Computed values

Crystal; Symmetry; System; Functional; Result
Na5VO5; Pbcm; -; r²SCAN; energy of formation -2.1 eV/atom
SrRaCl4; P4/mmm; -; r2SCAN+rVV10; "energy above hull 31 meV/atom; cohesive energy 4.40 eV/atom; density 4.02 g/cm³; formation energy with spin-orbit coupling -2.919 eV/atom"
HfSeS; P3m1; T = 600 K; r2SCAN+rVV10; "median speed (heat carriers along the worst direction) 1.3 km/s; median lifetime (heat carriers along the worst direction) 41 ps"
Pt4PdBa2Sb3; P-4m2; -; r²SCAN; "colour CIELAB (L*) 76; colour CIELAB (a*) -7; colour CIELAB (b*) 5; colour CIELAB (C*) 8"
SnTiTe2; R-3m; recoil-free γ-ray resonance absorption by tin-119; r2SCAN+rVV10; "isomer shift against CaSnO3 or SnO2 (Sn) 3.18 mm/s; quadrupole splitting (Sn) -0.98 mm/s; field gradient Vzz (Sn) 11.8 ×10²¹ V/m²; field gradient's asymmetry (Sn) 0.00"
Mg4SnGeO8; F-43m; -; HSE06+BSE; refractive index at 589 nm with excitons 1.861
RuMoV2; P4/mmm; Ni-on-Ru substitution (Ni_Ru), 1-in-8 replacement; r²SCAN; "lattice constant a 4.265 Å; lattice constant c 3.011 Å; mean distance from the doped site to its 8 nearest neighbours 2.612 Å; change in volume per atom -0.544 %"
NiBaSbH2; P63/mmc; -; r²SCAN; "plasma frequency 3.83 eV; rms Fermi velocity 5.47 ×10⁵ m/s; resistivity times mean free path 18.7 ×10⁻¹⁶ Ω m²; lowest plasma frequency 3.76 eV; highest plasma frequency 3.95 eV; resistivity times mean free path along best axis 18.0 ×10⁻¹⁶ Ω m²"